PBEsol run on Ti2InN [P63/mmc] finished: volume of the conventional unit cell (8 atoms) = 112.1 Å³
optB88-vdW run on triclinic MnCu₆La₄S₁₀ [P-1, triclinic] finished: volume of the conventional unit cell (21 atoms) = 409.3 Å³, volume per atom = 19.49 Å³
r²SCAN run on monoclinic NbCrSr₂O₆ [C2/m, monoclinic] (remark: not the ground state) finished: volume of the conventional unit cell (20 atoms) = 244.7 Å³
r²SCAN run on orthorhombic LiGeB₆ [Cmce, orthorhombic] finished: volume of the conventional unit cell = 579.2 Å³, number of formula units Z = 8
r2SCAN+rVV10 run on rhombohedral GdRbSeS [R3m, rhombohedral] finished: volume of the conventional unit cell (hexagonal axes, Z = 3) = 349.4 Å³
r²SCAN run on Sc4Ag3In [R-3m] finished: volume of the conventional unit cell (hexagonal axes) = 493.7 Å³, number of formula units Z = 3
r²SCAN run on monoclinic Sc₇Y₃O₁₄ [Cm, monoclinic] finished: volume of the conventional unit cell (48 atoms) = 557.8 Å³
r²SCAN run on Tb3CuSnSe7 [P63] finished: volume of the conventional unit cell (Z = 2) = 587.5 Å³